Compound	Symmetry	Theory	Result
monoclinic As6MnRu	C2/m	DFT (r2SCAN)	resistivity times mean free path along worst axis 193 ×10⁻¹⁶ Ω m²; spin polarisation of current -61 %
monoclinic BiSb2Se3Y6	C2/m	r2SCAN+rVV10	resistivity times mean free path along worst axis 23.0 ×10⁻¹⁶ Ω m²
tetragonal In2LaPd9	P4/mmm	DFT (r2SCAN)	resistivity times mean free path along worst axis 24.5 ×10⁻¹⁶ Ω m²
tetragonal Au4Ba2SnZn3	P-4m2	DFT (r2SCAN)	resistivity times mean free path along worst axis 49.5 ×10⁻¹⁶ Ω m²
Pd9Sn2Sb	P4/mmm	DFT (r2SCAN)	resistivity times mean free path along worst axis 32.7 ×10⁻¹⁶ Ω m²
orthorhombic EuLa2Pb3Pt2Rh	Amm2	DFT (r2SCAN)	resistivity times mean free path along worst axis 43.8 ×10⁻¹⁶ Ω m²
monoclinic Mg3Pd2Zn4	C2/m	DFT (r2SCAN)	resistivity times mean free path along worst axis 20.9 ×10⁻¹⁶ Ω m²
tetragonal Ga3Rh	P4_2/mnm	DFT (r2SCAN)	resistivity times mean free path along worst axis 79.5 ×10⁻¹⁶ Ω m²
orthorhombic In2MgRh3	Cmmm	DFT (r2SCAN)	resistivity times mean free path along worst axis 20.7 ×10⁻¹⁶ Ω m²
monoclinic Au11BaPt	C2/m	DFT (r2SCAN)	resistivity times mean free path along worst axis 28.2 ×10⁻¹⁶ Ω m²
Cu2O2F	I4/mmm	DFT (r2SCAN)	resistivity times mean free path along worst axis 38.4 ×10⁻¹⁶ Ω m²
orthorhombic Co14FeGa	Cmmm	DFT (r2SCAN)	resistivity times mean free path along worst axis 11.7 ×10⁻¹⁶ Ω m²; spin polarisation of current 50 %
orthorhombic Co6YZn6	Immm	DFT (r2SCAN)	resistivity times mean free path along worst axis 24.3 ×10⁻¹⁶ Ω m²; spin polarisation of current 77 %
orthorhombic Sn3Sr4Tl	Pmm2	DFT (r2SCAN)	resistivity times mean free path along worst axis 356 ×10⁻¹⁶ Ω m²
tetragonal AlPd4Pt4	I4/mmm	DFT (r2SCAN)	resistivity times mean free path along worst axis 7.81 ×10⁻¹⁶ Ω m²
rhombohedral Co3Sn4	R-3m	DFT (r2SCAN)	resistivity times mean free path along worst axis 243 ×10⁻¹⁶ Ω m²
monoclinic CuGa2Mg2	C2/m	DFT (r2SCAN)	resistivity times mean free path along worst axis 14.0 ×10⁻¹⁶ Ω m²
tetragonal Ag5Ba2Ge3	P-4m2	DFT (r2SCAN)	resistivity times mean free path along worst axis 91.8 ×10⁻¹⁶ Ω m²
ScHf2Zn3	P4/mmm	DFT (r2SCAN)	resistivity times mean free path along worst axis 22.2 ×10⁻¹⁶ Ω m²
hexagonal BiCuMg14	P-6m2	DFT (r2SCAN)	resistivity times mean free path along worst axis 18.0 ×10⁻¹⁶ Ω m²
tetragonal Ba2MgSn7	P-4m2	DFT (r2SCAN)	resistivity times mean free path along worst axis 49.7 ×10⁻¹⁶ Ω m²
Sc4Cr2In3C3	C2/c	DFT (r2SCAN)	resistivity times mean free path along worst axis 162 ×10⁻¹⁶ Ω m²
tetragonal Mg2P2Rh5Sc	P4/mbm	DFT (r2SCAN)	resistivity times mean free path along worst axis 50.3 ×10⁻¹⁶ Ω m²
orthorhombic Nb5Ru6Zn	Cmmm	DFT (r2SCAN)	resistivity times mean free path along worst axis 14.9 ×10⁻¹⁶ Ω m²
orthorhombic Ag2Al5Y	Immm	DFT (r2SCAN)	resistivity times mean free path along worst axis 23.5 ×10⁻¹⁶ Ω m²
TlV3S5	C2/m	DFT (r2SCAN)	resistivity times mean free path along worst axis 510 ×10⁻¹⁶ Ω m²; spin polarisation of current 100 %
orthorhombic Au6Ca5Y	Immm	DFT (r2SCAN)	resistivity times mean free path along worst axis 14.8 ×10⁻¹⁶ Ω m²
orthorhombic Ba2Sn3Zn5	Ibam	DFT (r2SCAN)	resistivity times mean free path along worst axis 35.6 ×10⁻¹⁶ Ω m²
Sr2Pd3AsP2	Immm	DFT (r2SCAN)	resistivity times mean free path along worst axis 60.4 ×10⁻¹⁶ Ω m²
tetragonal In2Mg2Pd	I4_1/amd	DFT (r2SCAN)	resistivity times mean free path along worst axis 11.3 ×10⁻¹⁶ Ω m²
Ni2BeSi2	P-3m1	DFT (r2SCAN)	resistivity times mean free path along worst axis 14.1 ×10⁻¹⁶ Ω m²
tetragonal HfNb4Ta5	P4/mmm	DFT (r2SCAN)	resistivity times mean free path along worst axis 13.6 ×10⁻¹⁶ Ω m²